amorphous Zn56Ga29Zr15 oxide by r2SCAN+rVV10 (remark: a learned potential made the glass) → cv (harmonic, 100 K) 0.220 J/(g K), cv (harmonic, 150 K) 0.319 J/(g K), cv (harmonic, 200 K) 0.394 J/(g K), cv (harmonic, 250 K) 0.449 J/(g K), cv (harmonic, 300 K) 0.489 J/(g K), cv (harmonic, 400 K) 0.539 J/(g K)
glassy W₅₅Si₂₁P₂₄ (at.%) by r²SCAN (remark: a learned potential made the glass) → cv (harmonic, 100 K) 0.114 J/(g K), cv (harmonic, 150 K) 0.150 J/(g K), cv (harmonic, 200 K) 0.172 J/(g K), cv (harmonic, 250 K) 0.186 J/(g K), cv (harmonic, 300 K) 0.194 J/(g K), cv (harmonic, 400 K) 0.204 J/(g K)
glassy Ta₂O₅–SiO₂–TiO₂–HfO₂ (40.8 mol% Ta₂O₅, 26.8 mol% SiO₂, 22.5 mol% TiO₂, 9.9 mol% HfO₂) by r2SCAN+rVV10 (remark: a learned potential made the glass) → cv (harmonic, 100 K) 0.145 J/(g K), cv (harmonic, 150 K) 0.216 J/(g K), cv (harmonic, 200 K) 0.272 J/(g K), cv (harmonic, 250 K) 0.315 J/(g K), cv (harmonic, 300 K) 0.349 J/(g K), cv (harmonic, 400 K) 0.394 J/(g K)
glassy C₄₈B₄₂Si₁₀ (2.847 g/cm3) by r2SCAN+rVV10 (remark: a learned potential made the glass; the glass is under strong stress) → cv (harmonic, 500 K) 1.33 J/(g K), cv (harmonic, 600 K) 1.46 J/(g K)